Calculated properties

- NbWSe4 (Pm): r2SCAN+rVV10 exfoliation energy 24.11 meV/Å²
- VSCl (C2/m): r2SCAN+D4 exfoliation energy 13.6 meV/Å²
- NbSe5 (Cmcm): r2SCAN+D4 exfoliation energy 14.4 meV/Å², exfoliation energy without the dispersion term 3.83 meV/Å²
- KSr5Cr8P8 (Amm2): r2SCAN+rVV10 exfoliation energy 37.0 meV/Å², exfoliation energy without the dispersion term 27.8 meV/Å²
- KB5O6(OH)4·2H2O (Aea2): r2SCAN+rVV10 exfoliation energy 32.3 meV/Å², exfoliation energy 60 meV/atom, exfoliation energy without relaxing the layer 40.1 meV/Å², layer ionisation energy 6.94 eV, layer electron affinity 1.00 eV
- PbIF (P4/nmm): r2SCAN+rVV10 exfoliation energy 16.3 meV/Å², exfoliation energy 48 meV/atom, layer ionisation energy 6.86 eV
- Cu2VSe4 (P-42m): r2SCAN+rVV10 exfoliation energy 20.2 meV/Å², exfoliation energy 88 meV/atom, exfoliation energy from a better stacking 21.4 meV/Å², layer states at Fermi level 0.57 per eV per atom, layer work function 5.73 eV
- NiS2O6F2 (P-3): r2SCAN+U+rVV10 exfoliation energy 12.58 meV/Å²